{"formula": "LaAuGa", "sg": "Imm2", "xc": "r2SCAN", "real dielectric function ε_1(633 nm)": 1.3, "optical dielectric constant (imaginary part, 633 nm)": 21}
{"formula": "Ca2CoTiO6", "sg": "P21/c", "xc": "r²SCAN+U", "shear modulus G [GPa]": 101, "E [GPa]": 257, "Poisson's coefficient ν": 0.28, "ρ_calc [g cm⁻³]": 4.45, "inverse volume compressibility [GPa]": 191, "A_U": 0.07}
{"formula": "Mn(N2H5)2(SO4)2", "sg": "P-1", "xc": "r²SCAN+U+rVV10", "energy above hull (E_hull) [meV per atom]": 91, "ρ_calc [g cm⁻³]": 2.39}
{"formula": "α-Mg2C3", "case": "shear strain of +6.75% between the [001] and [010] directions", "xc": "PBEsol", "remark": "without LO-TO splitting", "highest Γ-point phonon frequency [cm⁻¹]": 1745}
{"formula": "C10H4Cl5NO2S", "sg": "P-1", "xc": "r²SCAN+rVV10", "energy above hull (E_hull) [meV per atom]": 410, "cohesive energy [eV/atom]": 4.66, "ρ_calc [g cm⁻³]": 1.86}
{"formula": "CaVSb3", "sg": "Pbcm", "xc": "r²SCAN+rVV10", "avg. Bader vol. (Ca) [Å³]": 14.6, "avg. Bader vol. (V) [Å³]": 12.7, "avg. Bader vol. (Sb) [Å³]": 32.8}
{"formula": "Cu2HgZn2Si2Te8", "sg": "P-4", "case": "temperature: 600, bands: hse06, carriers: holes, doping: 19", "xc": "AMSET without the carriers' screening of phonons (r²SCAN's bands fitted to HSE06's, with spin-orbit coupling)", "Seebeck coefficient calculated with AMSET at 600 K and a hole concentration of 10¹⁹ cm⁻³ [μV K⁻¹]": 368, "AMSET power factor S²σ at optimal hole doping at 600 K [μW/(cm K²)]": 13.7, "AMSET best-axis power factor S²σ at optimal hole doping at 600 K [μW/(cm K²)]": 16.8, "ratio of the maximum p-type power factor along the best axis to the worst-axis power factor at the same carrier concentration (AMSET, 600 K)": 2.3, "ZT_max (p-type, T = 600 K, κ_ph assumed)": 0.59}
{"formula": "Th2B2C3", "sg": "Pnnm", "xc": "r2SCAN", "total DOS at the Fermi energy calculated with SOC [per eV per atom]": 0.18}